First-principles data

According to DFT (PBEsol), Fe5CoPd4 (Cmmm) has a crystallographic density D<sub>x</sub> of 9.942 g/cm³, a mean distance to the closest neighbouring atom of 2.568 Å, a lattice constant a of 3.761 Å, a lattice parameter b of 18.57 Å, a c lattice constant of 3.653 Å and a mean Pd-site bond distance (CN = 12) of 2.635 Å.
According to r2SCAN+rVV10, (C<sub>4</sub>H<sub>6</sub>O<sub>4</sub>)(CH<sub>4</sub>ON<sub>2</sub>) (P-1, #2) has a crystallographic density D<sub>x</sub> of 1.49 g/cm³, an energy relative to competing phases of 110 meV per atom and a crystal binding energy relative to isolated atoms of 4.56 eV per atom.
At the r2SCAN+rVV10 level, BaAg<sub>2</sub>SnTe<sub>4</sub> (I-42m, #121) shows a crystallographic density D<sub>x</sub> of 6.10 g/cm³, an energy relative to competing phases of 47 meV per atom, a crystal binding energy relative to isolated atoms of 3.37 eV per atom and a density of states at the Fermi level of 0.02 per eV per atom.
According to DFT (r2SCAN), amorphous Zr67B19La14 (remark: a learned potential made the glass) has a dens. of 6.306 g/cm³ and a formation energy relative to the pure elements of -0.020 eV per atom.
According to DFT (PBEsol), Zr<sub>2</sub>AuCu (P4/mmm, #123) has a crystallographic density D<sub>x</sub> of 10.16 g/cm³, a mean distance to the closest neighbouring atom of 2.843 Å, a lattice constant a of 3.362 Å, a c lattice constant of 6.402 Å and a mean Cu-site bond distance (CN = 12) of 2.973 Å.
According to DFT (r2SCAN), TiMnH (P4/mmm, #123) has a crystallographic density D<sub>x</sub> of 5.40 g/cm³, a crystal binding energy relative to isolated atoms of 3.69 eV per atom and a density of states at the Fermi level of 0.46 per eV per atom.
According to r2SCAN+rVV10, a-Zn<sub>0.71</sub>Si<sub>0.29</sub>O<sub>1.29</sub> (remark: a learned potential made the glass) has a dens. of 4.464 g/cm³, a tensile modulus of 89.605 GPa, a ⟨CN_cation⟩ of 4.160, an average bond distance of 1.889 Å and a formation energy relative to the pure elements of -2.106 eV per atom.
According to DFT (r2SCAN), HfPSe (P4/nmm, #129) has a crystallographic density D<sub>x</sub> of 7.95 g/cm³, an energy relative to competing phases of 90 meV per atom, a crystal binding energy relative to isolated atoms of 5.29 eV per atom and a density of states at the Fermi level of 0.24 per eV per atom.